Simulation summary

DFT (PBEsol) run on LaPt2Ge [Pnma] finished: density of states within about 0.4 eV of the Fermi level = 0.379 states/eV per atom, shear modulus (Hill average) = 36.20 GPa, Young's modulus (Hill average) = 99.55 GPa, Poisson's ratio (Hill average) = 0.375, longitudinal speed of sound in a polycrystal = 3.746 km/s, transverse speed of sound in a polycrystal = 1.675 km/s
r2SCAN+rVV10 run on PtSn2Nb2S10 [P-3m1] finished: density of states within about 0.4 eV of the Fermi level = 0.256 states/eV per atom
TM run on CuSiS3 [Pmma] finished: density of states within about 0.4 eV of the Fermi level = 0.371 states/eV per atom
DFT (PBEsol) run on PdPtNi2Si4 [P1] finished: density of states within about 0.4 eV of the Fermi level = 0.305 states/eV per atom